DFT results

r²SCAN+rVV10 shifted to the HSE06 gap gives Rb4Zr6CCl18 (space group C2/m) a calculated absorption onset energy minus bandgap of 0.02 eV, a direct absorption edge (α = 10 μm⁻¹) of 1.94 eV, a direct absorption coefficient at 589 nm of 0.91 per μm and an ideal PCE at 0.5 μm absorber thickness (direct transitions only) of 10.4 %. r2SCAN gives Sc2FeAl8 (space group P4/mmm) a shear modulus of 77.7 GPa, a Young's modulus of 184 GPa, a Poisson's ratio ν of 0.18, a mass density of 3.30 g/cc, a modulus of hydrostatic compression of 96.2 GPa and a universal anisotropy index A^U of 0.03. HSE06 predicts that CdAl4P4Se (space group R3m) has a calculated smallest direct band-gap energy E_g,dir of 3.09 eV and a calculated E_g (with SOC) of 2.15 eV. MS-B86bl gives a nanosheet of ZrSnTe3S (remark: doubtful) an electron work function of 5.10 eV. r²SCAN with spin–orbit coupling predicts that RbSrIrH6 (space group F-43m) has an energy separation between the VBM and the split-off band of 0.59 eV, a spin-orbit-induced spin splitting in the valence band of 0.00 meV, a spin splitting of the conduction band of 0.00 meV and a CB spin-splitting coefficient α of 0.09 eV Å. r²SCAN+rVV10 predicts that PaHCl (space group R-3m) has a color coordinate L* of 65, a CIE a* of 9, a CIE 1976 b* coordinate of 3 and a CIELAB chroma C* of 10. r2SCAN predicts that SrNi3Si2 (space group P63/mmc) has an interband contribution to ε_2 at 3 eV of 8.1 and an interband contribution to ε_2 at 5 eV of 6.4. r²SCAN with HSE06's shift predicts that amorphous Al61Si39 oxynitride with 28% N (remark: a learned potential made the glass) has a calculated Tauc gap energy E_T of 5.443 eV and an optical constant n at 633 nm of 1.752. r²SCAN with spin–orbit coupling predicts that conduction electrons in Hf2Ni2GaBi (space group I-42d) (remark: The undoped crystal's own electrons and holes change the coefficient by 10 μV/K or more up to 10¹⁹ per cm³ at 600 K and up to 10²⁰ at 900 K, and the second set's often at heavier doping and lower temperature too. Those values hang on the gap, and on giving electrons and holes the same relaxation time. HSE06 gives these bands a gap of 0.42 eV) has a Seebeck coefficient at 600 K and a carrier concentration of 1e+18 cm⁻³ of -234 μV K⁻¹, a Seebeck coefficient at 600 K and a carrier concentration of 1e+19 cm⁻³ of -406 μV K⁻¹, a Seebeck coefficient at 600 K and a carrier concentration of 1e+20 cm⁻³ of -243 μV K⁻¹ and a Seebeck coefficient at 600 K and a carrier concentration of 1e+21 cm⁻³ of -91 μV K⁻¹. HSE06 gives C7H18Br2N4OPdS (space group P-1) a calculated smallest direct band-gap energy E_g,dir of 4.18 eV and a calculated E_g (with SOC) of 4.16 eV. r2SCAN gives Sc3MgN (space group P21/m) a plasma frequency of 1.90 eV, a r.m.s. Fermi speed of 2.15 ×10⁵ m/s, a resistivity–mean free path product (ρλ) of 31.7 ×10⁻¹⁶ Ω m², an ω_p,min of 0.84 eV, a max. plasma freq. of 2.33 eV and a ρλ along the most favorable axis of 20.7 ×10⁻¹⁶ Ω m². r²SCAN+U gives the (001) surface of ZnMn2O4 (space group I41/amd) (ending in half a plane of Zn over Mn2O4) a Δz of surface Zn (positive away from the slab center) of -0.79 angstrom. r2SCAN predicts that La4IrPd2 (space group C2/m) has a wavelength of the reflectance dip of 470 nm and a reflectivity at the bottom of the spectral dip of 41 %. r²SCAN+rVV10 gives SrRhBi (space group P21/c) a principal EFG component V_zz at the Sr site of 4.36 ×10²¹ V/m², a quadrupole asymmetry parameter for strontium of 0.86, an absolute value of eQV_zz/h at the strontium nucleus of 32.2 MHz, a highest Sr NQR frequency of 5.03 MHz, a principal EFG component V_zz at the Rh site of -6.48 ×10²¹ V/m² and a quadrupole asymmetry parameter for rhodium of 0.84. HSE06 gives LiAgMgGaAlS5 (space group P21) a magnetization M of 0.00 μB per atom. PBEsol predicts that Mg5PdIn (space group P4/mmm) has a DOS near E_F (about ±0.2 eV) of 0.350 states/eV per atom.